Calculated properties

We ran r2SCAN+rVV10 on InSn4Bi4Sb3 (space group P3m1) and found that its mean ε2 of the transitions between bands from 800 to 2500 nm is 123.3, its mean absorption of a small sphere in water from 700 to 1350 nm is 1.3 μm² per μm³ and its mean absorption of a small sphere in water from 400 to 700 nm is 5.5 μm² per μm³.
When C₂GaIrV₄ (space group P6̄m2, hexagonal) is calculated with r²SCAN, the permittivity at 633 nm (ε1) is -0.03 and the permittivity at 633 nm (ε2) is 35.